Simulation summary

Task: estimate the r2SCAN+rVV10 result for C$_{36}$H$_{42}$Cr in #5.
Answer: mean Bader charge (Cr) 1.28 e, mean Bader charge (C) -0.06 e and mean Bader charge (H) 0.02 e

Task: estimate the r2SCAN+U result for Co$_2$MnV$_3$(PO$_4$)$_6$ in #1.
Answer: mean Bader charge (Co) 1.52 e, mean Bader charge (Mn) 1.99 e, mean Bader charge (V) 2.24 e, mean Bader charge (P) 3.90 e and mean Bader charge (O) -1.47 e